Calculated properties

formula, symmetry, theory, result
CoAl3O6, "R3, #146", r2SCAN+U+rVV10, "volume of the conventional unit cell (hexagonal axes, Z = 3) 254.1 Å³"
C14H12N4O3S, "P2_1, #4", r2SCAN+rVV10, volume of the unit cell 636.5 Å³; number of formula units Z 2; volume per atom 9.360 Å³